Ge4As2Te7(0001) [R-3m]/tungsten diselenide (0001) [P63/mmc] heterostructure / r2SCAN+rVV10 with HSE06 band edges / valence band offset (Ge4As2Te7 relative to WSe2): 0.355 eV / conduction band offset (Ge4As2Te7 relative to WSe2): -0.896 eV
I-42m Cu2ZnGeS4(001) on P-43m Cu3TaS4(100) / r2SCAN+rVV10 with HSE06 band edges / valence band offset (Cu2ZnGeS4 relative to Cu3TaS4): 0.773 eV / conduction band offset (Cu2ZnGeS4 relative to Cu3TaS4): -0.413 eV
gallium phosphide (110) [F-43m]/bismuth triiodide (01-12) [R-3] heterostructure, fit 3 / r2SCAN+rVV10 with HSE06 band edges / valence band offset (GaP relative to BiI3): 1.14 eV / conduction band offset (GaP relative to BiI3): 1.35 eV
Cmc21 K2S3(100) on R-3m B(11-20) / r2SCAN+rVV10 with HSE06 band edges / valence band offset (K2S3 relative to B): -1.27 eV / conduction band offset (K2S3 relative to B): -0.96 eV
tungsten diselenide (0001) [P63/mmc]/bismuth dioxide (100) [C2/c] heterostructure / r2SCAN+rVV10 with HSE06 band edges / valence band offset (WSe2 relative to BiO2): 1.14 eV / conduction band offset (WSe2 relative to BiO2): 0.25 eV
hafnium oxide (001) [P42/nmc]/silver copper sulfide (010) [Cmcm] heterostructure / r2SCAN+rVV10 with HSE06 band edges / valence band offset (HfO2 relative to AgCuS): -3.10 eV / conduction band offset (HfO2 relative to AgCuS): 2.07 eV
ScAlN2(010) [Pmc21] [wurtzite (10-10)]/sodium hydride (100) [Fm-3m] heterostructure / r2SCAN+rVV10 with HSE06 band edges / valence band offset (ScAlN2 relative to NaH): 0.91 eV / conduction band offset (ScAlN2 relative to NaH): 0.22 eV
sodium peroxide (0001) [P-62m]/hafnium oxide (111) [Fm-3m] heterostructure / r2SCAN+rVV10 with HSE06 band edges / valence band offset (NaO relative to HfO2): 0.654 eV / conduction band offset (NaO relative to HfO2): -0.801 eV
sodium bromide (110) [Fm-3m]/ruthenium diarsenide (010) [Pnnm] heterostructure / r2SCAN+rVV10 with HSE06 band edges / valence band offset (NaBr relative to RuAs2): -2.17 eV / conduction band offset (NaBr relative to RuAs2): 2.17 eV
niobium pentoxide (100) [C2/c]/sodium chloride (110) [Fm-3m] heterostructure / r2SCAN+rVV10 with HSE06 band edges / valence band offset (Nb2O5 relative to NaCl): -0.569 eV / conduction band offset (Nb2O5 relative to NaCl): -3.15 eV
barium molybdate (112) [I41/a]/bismuth trifluoride (101) [Pnma] heterostructure / r2SCAN+rVV10 with HSE06 band edges / valence band offset (BaMoO4 relative to BiF3): 0.65 eV
Fm-3m CaF2(110) on P31c Si3N4(10-10) / r2SCAN+rVV10 with HSE06 band edges / valence band offset (CaF2 relative to Si3N4): -3.47 eV / conduction band offset (CaF2 relative to Si3N4): -0.118 eV
CsCuO(110) [Cmcm]/silicon(111) [Fd-3m] heterostructure / r2SCAN+rVV10 with HSE06 band edges / valence band offset (CsCuO relative to Si): -0.123 eV / conduction band offset (CsCuO relative to Si): 0.948 eV
P63/mmc Sc2O2S(0001) on Imma Zn2SnO4(101) [spinel (111)] / r2SCAN+rVV10 with HSE06 band edges / valence band offset (Sc2O2S relative to Zn2SnO4): 1.39 eV / conduction band offset (Sc2O2S relative to Zn2SnO4): 1.82 eV
magnesium germanium phosphide (110) [I-42d]/silver aluminum selenide (110) [I-42d] heterostructure / r2SCAN+rVV10 (remark: not checked against measurements) / valence band offset (MgGeP2 relative to AgAlSe2): 0.12 eV / conduction band offset (MgGeP2 relative to AgAlSe2): 0.03 eV
P42/mnm MgF2(100) on Pnma LaGaO3(100) / r2SCAN+rVV10 with HSE06 band edges / valence band offset (MgF2 relative to LaGaO3): -2.41 eV / conduction band offset (MgF2 relative to LaGaO3): 1.72 eV
zirconia(001) [P42/nmc]/zinc gallate (100) [Fd-3m] heterostructure / r2SCAN+rVV10 with HSE06 band edges / valence band offset (ZrO2 relative to ZnGa2O4): 0.03 eV / conduction band offset (ZrO2 relative to ZnGa2O4): 1.30 eV
F-43m CuBr(100) on Pmc21 InGaN2(100) [wurtzite (11-20)] / r2SCAN+rVV10 with HSE06 band edges / valence band offset (CuBr relative to InGaN2): 0.04 eV / conduction band offset (CuBr relative to InGaN2): 0.63 eV
krypton difluoride (101) [I4/mmm]/tantalum(V) nitride (023) [Cmcm] heterostructure / r2SCAN+rVV10 with HSE06 band edges / valence band offset (KrF2 relative to Ta3N5): -1.73 eV / conduction band offset (KrF2 relative to Ta3N5): 0.68 eV
molybdenum trioxide (100) [Pnma]/lanthanum fluoride selenide (10-10) [P63/mmc] heterostructure / r2SCAN+rVV10 with HSE06 band edges / valence band offset (MoO3 relative to LaSeF): -2.44 eV / conduction band offset (MoO3 relative to LaSeF): -1.69 eV
P-3m1 CaMg2As2(10-11) on Pm-3m BaSnO3(100) / r2SCAN+rVV10 with HSE06 band edges / valence band offset (CaMg2As2 relative to BaSnO3): 2.70 eV / conduction band offset (CaMg2As2 relative to BaSnO3): 1.96 eV
copper(I) bromide (100) [F-43m]/magnesium germanium phosphide (001) [I-42d] heterostructure / DFT-HSE06 (remark: this method missed its lab check) / valence band offset (CuBr relative to MgGeP2): 1.00 eV / conduction band offset (CuBr relative to MgGeP2): 1.10 eV
R-3c Al2O3(0001) on R-3 CaSnO3(0001) / r2SCAN+rVV10 with HSE06 band edges / valence band offset (Al2O3 relative to CaSnO3): -0.336 eV / conduction band offset (Al2O3 relative to CaSnO3): 3.06 eV
lanthanum bromide (10-10) [P63/m]/AlInAs2(100) [P-4m2] [zincblende (110)] heterostructure / r2SCAN+rVV10 with HSE06 band edges / valence band offset (LaBr3 relative to AlInAs2): -2.68 eV / conduction band offset (LaBr3 relative to AlInAs2): 0.323 eV